Computed values

| Crystal | Space group | Method | Result |
|---|---|---|---|
| SiGeO4 | P21/c | DFT (PBE) | unit cell volume 106.4 Å³; number of formula units Z 2; volume per atom 8.864 Å³ |
| ordered In₀.₂₅Sc₀.₂₅Al₀.₅N | No. 156 | DFT (PBE) | unit cell volume (8 atoms) 103.4 Å³ |